We ran r²SCAN on orthorhombic CoSiW (No. 62) and found that its magnetization M is 0.00 μ_B/atom.
We ran r2SCAN+rVV10 on monoclinic Se$_{2}$Si$_{2}$Te (No. 9) and found that its magnetization M is 0.00 μ_B/atom.
When CrFe2Ni5 (I4/mmm) is calculated with r²SCAN, the magnetization M is 0.69 μ_B/atom.
When MnPd2Li (Fm-3m) (on the lattice of MnPd2Ga) is calculated with r²SCAN, the magnetization M is 1.17 μ_B/atom.
When rhombohedral OSZr (No. 166) is calculated with HSE06, the magnetization M is 0.00 μ_B/atom.
When monoclinic Cl$_{6}$CuSr$_{2}$ (No. 14) is calculated with r2SCAN+rVV10, the magnetization M is 0.11 μ_B/atom.
We ran r²SCAN on monoclinic B$_{2}$CuO$_{6}$Pb$_{2}$ (No. 14) and found that its magnetization M is 0.09 μ_B/atom.
We ran WC on cubic AuCr$_{2}$Se$_{4}$ (No. 227) and found that its magnetization M is 0.76 μ_B/atom.
When monoclinic Nb$_{2}$PtTe$_{6}$ (No. 12) is calculated with optB86b-vdW, the magnetization M is 0.00 μ_B/atom.
When tetragonal In$_{6}$Sc$_{4}$TiZr (No. 139) is calculated with HISS, the magnetization M is 0.27 μ_B/atom.
We ran r²SCAN on triclinic AlCoNb$_{10}$O$_{48}$Sc$_{10}$Ta$_{2}$ (No. 1) and found that its magnetization M is 0.00 μ_B/atom.
When tetragonal Ag$_{2}$AlCo$_{4}$Sn (No. 123) (1/1 superlattice) is calculated with MS0, the magnetization M is 0.72 μ_B/atom.
We ran r²SCAN on rhombohedral Np$_{3}$O$_{12}$Rb$_{2}$Sc (No. 166) and found that its magnetization M is 0.00 μ_B/atom.
We ran r²SCAN on triclinic HfMgMn$_{2}$ (No. 1) (remark: the magnetic order is undecided) and found that its magnetization M is 0.03 μ_B/atom.
We ran r²SCAN on monoclinic O$_{16}$Sn$_{3}$Ti$_{4}$Zr (No. 7) and found that its magnetization M is 0.00 μ_B/atom.
We ran r²SCAN on tetragonal EuNi$_{2}$Sb$_{2}$ (No. 139) and found that its magnetization M is 0.00 μ_B/atom.
When GdZnAlGe2 (P3m1) is calculated with r²SCAN, the magnetization M is 0.00 μ_B/atom.
When monoclinic Cr$_{2}$Fe$_{3}$O$_{12}$Si$_{3}$ (No. 9) is calculated with r2SCAN+U, the magnetization M is 0.90 μ_B/atom.
When orthorhombic BFe (No. 62) (ferromagnetic alignment) is calculated with GGA-PBEsol, the magnetization M is 0.55 μ_B/atom. Experiment gives BFe (Pnma) a saturation moment per atom of 0.56 μB (extrapolated to 0 K).
When langasite Ba$_{3}$Fe$_{3}$NbO$_{14}$Si$_{2}$ is calculated with r2SCAN+U (remark: the magnetic order is undecided), the magnetization M is 0.22 μ_B/atom.
We ran r²SCAN on orthorhombic La$_{5}$N$_{2}$O$_{14}$Y (No. 65) and found that its magnetization M is 0.00 μ_B/atom.
We ran r²SCAN on Ce2UPu3P6 (C2/m) and found that its magnetization M is 1.61 μ_B/atom.
When rhombohedral CCr$_{2}$Pd$_{2}$ (No. 166) is calculated with r²SCAN, the magnetization M is 0.00 μ_B/atom.
When L10 IrMn (under +3.6% shear between [110] and [001]) is calculated with GGA-PBEsol, the magnetization M is 0.00 μ_B/atom.